{"formula": "Mg₃Te₂Se", "sg": "Cc", "xc": "r2SCAN+rVV10 and r2SCAN", "elastic constant (C11) [GPa]": 66.2, "elastic constant (C12) [GPa]": 32.8, "elastic constant (C13) [GPa]": 28.2, "elastic constant (C22) [GPa]": 66.0, "elastic constant (C23) [GPa]": 28.5, "elastic constant (C33) [GPa]": 70.0}
{"formula": "Sr2In3Al", "sg": "Cm", "xc": "r²SCAN", "elastic constant (C11) [GPa]": 78.3, "elastic constant (C12) [GPa]": 27.0, "elastic constant (C13) [GPa]": 18.9, "elastic constant (C22) [GPa]": 77.8, "elastic constant (C23) [GPa]": 24.4, "elastic constant (C33) [GPa]": 78.0}
{"formula": "C14 Nb₂Co₃Si", "xc": "r²SCAN", "elastic constant (C11) [GPa]": 415, "elastic constant (C12) [GPa]": 124, "elastic constant (C13) [GPa]": 113, "elastic constant (C33) [GPa]": 372, "elastic constant (C44) [GPa]": 93.0}
{"formula": "Ca₃CoC₄", "sg": "C2/m", "xc": "r²SCAN", "elastic constant (C46) [GPa]": 10.7}
{"formula": "CsRu(NH₃)₆(ClO₄)₂Cl₂", "sg": "R-3", "xc": "r2SCAN+rVV10", "elastic constant (C15) [GPa]": -0.1}
{"formula": "Rb₂PtS₂", "sg": "Immm", "xc": "r2SCAN+rVV10", "elastic constant (C44) [GPa]": 16.8, "elastic constant (C55) [GPa]": 11.1, "elastic constant (C66) [GPa]": 31.4}
{"formula": "orthorhombic Ca₃Mn₂O₇", "sg": "Cmc2₁", "xc": "r2SCAN+U and PBEsol+U", "elastic constant (C11) [GPa]": 272, "elastic constant (C12) [GPa]": 140, "elastic constant (C13) [GPa]": 118, "elastic constant (C22) [GPa]": 253, "elastic constant (C23) [GPa]": 102, "elastic constant (C33) [GPa]": 250}
{"formula": "SrLa₂ZnO₅", "sg": "I4/mcm", "xc": "r²SCAN", "elastic constant (C11) [GPa]": 184, "elastic constant (C12) [GPa]": 76.8, "elastic constant (C13) [GPa]": 74.6, "elastic constant (C33) [GPa]": 194, "elastic constant (C44) [GPa]": 40.7, "elastic constant (C66) [GPa]": 58.5}
{"formula": "Ti₂CrPt₂CuAl₂", "sg": "P-4m2", "xc": "r²SCAN", "elastic constant (C11) [GPa]": 322, "elastic constant (C12) [GPa]": 96.9, "elastic constant (C13) [GPa]": 146, "elastic constant (C33) [GPa]": 254, "elastic constant (C44) [GPa]": 109, "elastic constant (C66) [GPa]": 65.7}
{"formula": "Cu₂SnSe₂S", "sg": "Cmc2₁", "xc": "r²SCAN", "elastic constant (C11) [GPa]": 108, "elastic constant (C12) [GPa]": 50.1, "elastic constant (C13) [GPa]": 37.7, "elastic constant (C22) [GPa]": 102, "elastic constant (C23) [GPa]": 39.4, "elastic constant (C33) [GPa]": 125}
{"formula": "Y₃GaN", "sg": "Cmcm", "xc": "r²SCAN", "elastic constant (C11) [GPa]": 168, "elastic constant (C12) [GPa]": 52.1, "elastic constant (C13) [GPa]": 45.4, "elastic constant (C22) [GPa]": 140, "elastic constant (C23) [GPa]": 52.1, "elastic constant (C33) [GPa]": 172}
{"formula": "Ag₂CuAsO₄", "sg": "P1", "xc": "r²SCAN", "elastic constant (C24) [GPa]": -3.4, "elastic constant (C25) [GPa]": -15.4, "elastic constant (C26) [GPa]": -2.7, "elastic constant (C34) [GPa]": -10.5, "elastic constant (C35) [GPa]": -14.5, "elastic constant (C36) [GPa]": 8.8}
{"formula": "AlVO₃", "sg": "Pnma", "xc": "r2SCAN+U", "elastic constant (C44) [GPa]": 134, "elastic constant (C55) [GPa]": 120, "elastic constant (C66) [GPa]": 158}
{"formula": "Y(SeO₃)F", "sg": "P-1", "xc": "r²SCAN", "elastic constant (C24) [GPa]": -15.1, "elastic constant (C25) [GPa]": -2.2, "elastic constant (C26) [GPa]": -20.3, "elastic constant (C34) [GPa]": -21.7, "elastic constant (C35) [GPa]": -20.0, "elastic constant (C36) [GPa]": -0.8}
{"formula": "La3Y3Al22", "sg": "Cm", "xc": "r²SCAN", "elastic constant (C46) [GPa]": 0.1}
{"formula": "Sc₂Rh₃Pt₃", "sg": "Pmmm", "xc": "r²SCAN", "elastic constant (C44) [GPa]": 137, "elastic constant (C55) [GPa]": 137, "elastic constant (C66) [GPa]": 137}
{"formula": "LaMgPt₄", "sg": "F-43m", "xc": "r²SCAN", "elastic constant (C11) [GPa]": 226, "elastic constant (C12) [GPa]": 131, "elastic constant (C44) [GPa]": 62.8}
{"formula": "Tb3OsO7", "sg": "Cmcm", "xc": "r²SCAN", "elastic constant (C44) [GPa]": 75.8, "elastic constant (C55) [GPa]": 105, "elastic constant (C66) [GPa]": 92.1}
{"formula": "Y₂GaGe", "sg": "Amm2", "xc": "r²SCAN", "elastic constant (C44) [GPa]": 52.4, "elastic constant (C55) [GPa]": 48.6, "elastic constant (C66) [GPa]": 86.4}
{"formula": "LaRhTe", "sg": "F-43m", "xc": "r2SCAN+rVV10", "elastic constant (C11) [GPa]": 177, "elastic constant (C12) [GPa]": 56.8, "elastic constant (C44) [GPa]": 24.1}
{"formula": "KNaTiO₃", "sg": "C2/c", "xc": "r²SCAN", "elastic constant (C44) [GPa]": 29.3, "elastic constant (C55) [GPa]": 19.8, "elastic constant (C66) [GPa]": 19.6, "elastic constant (C15) [GPa]": -8.6, "elastic constant (C25) [GPa]": -1.1, "elastic constant (C35) [GPa]": -25.4}
{"formula": "CaSiP₂", "sg": "P4₁2₁2", "xc": "r²SCAN", "elastic constant (C11) [GPa]": 144, "elastic constant (C12) [GPa]": 18.2, "elastic constant (C13) [GPa]": 34.4, "elastic constant (C33) [GPa]": 119, "elastic constant (C44) [GPa]": 35.4, "elastic constant (C66) [GPa]": 21.8}
{"formula": "MgVPd₄", "sg": "P4/mmm", "xc": "r²SCAN", "elastic constant (C11) [GPa]": 245, "elastic constant (C12) [GPa]": 68.4, "elastic constant (C13) [GPa]": 127, "elastic constant (C33) [GPa]": 189, "elastic constant (C44) [GPa]": 82.7, "elastic constant (C66) [GPa]": 30.9}
{"formula": "TiFeRuSn", "sg": "F-43m", "xc": "r²SCAN", "elastic constant (C11) [GPa]": 314, "elastic constant (C12) [GPa]": 109, "elastic constant (C44) [GPa]": 112}
{"formula": "Sr₃CrNb₂O₉", "sg": "P-3m1", "xc": "r2SCAN+U", "elastic constant (C11) [GPa]": 311, "elastic constant (C12) [GPa]": 110, "elastic constant (C13) [GPa]": 123, "elastic constant (C33) [GPa]": 300, "elastic constant (C44) [GPa]": 114, "elastic constant (C14) [GPa]": -17.9}
{"formula": "Ni7SbP2", "sg": "I4/mmm", "xc": "r²SCAN", "elastic constant (C11) [GPa]": 301, "elastic constant (C12) [GPa]": 145, "elastic constant (C13) [GPa]": 141, "elastic constant (C33) [GPa]": 299, "elastic constant (C44) [GPa]": 83.8, "elastic constant (C66) [GPa]": 24.3}
{"formula": "Ta6Mo", "sg": "R-3m", "xc": "r²SCAN", "elastic constant (C11) [GPa]": 303, "elastic constant (C12) [GPa]": 160, "elastic constant (C13) [GPa]": 168, "elastic constant (C33) [GPa]": 298, "elastic constant (C44) [GPa]": 65.6, "elastic constant (C14) [GPa]": -1.7}
{"formula": "BaTa₂Nb₂O₆", "sg": "P4/mmm", "xc": "r²SCAN", "elastic constant (C11) [GPa]": 490, "elastic constant (C12) [GPa]": 106, "elastic constant (C13) [GPa]": 115, "elastic constant (C33) [GPa]": 331, "elastic constant (C44) [GPa]": 109, "elastic constant (C66) [GPa]": 128}
{"formula": "Sc3HfZn8", "sg": "P3m1", "xc": "r²SCAN", "elastic constant (C11) [GPa]": 184, "elastic constant (C12) [GPa]": 56.6, "elastic constant (C13) [GPa]": 54.4, "elastic constant (C33) [GPa]": 181, "elastic constant (C44) [GPa]": 63.1, "elastic constant (C14) [GPa]": -0.9}
{"formula": "Bi₃NbO₇", "sg": "P-1", "xc": "r²SCAN", "elastic constant (C45) [GPa]": -18.8, "elastic constant (C46) [GPa]": -1.5, "elastic constant (C56) [GPa]": 8.5}
{"formula": "VCrAs₄", "sg": "Cm", "xc": "r²SCAN", "elastic constant (C46) [GPa]": 10.7}
{"formula": "Th2SbON", "sg": "I-4m2", "xc": "r²SCAN", "elastic constant (C11) [GPa]": 220, "elastic constant (C12) [GPa]": 54.6, "elastic constant (C13) [GPa]": 59.6, "elastic constant (C33) [GPa]": 160, "elastic constant (C44) [GPa]": 26.9, "elastic constant (C66) [GPa]": 75.0}